First-principles data

Compound; Space group; Method; ΔE_f [eV/atom]
tetragonal NaAlS2; I-42d; r2SCAN+rVV10; -1.4
CoFe3Sc2O9; Cm; r2SCAN+U; -2.3
Mn8Ni5Rh3; Pm-3m; r2SCAN; -0.4
Zr2PbC MAX phase; -; r2SCAN; -0.8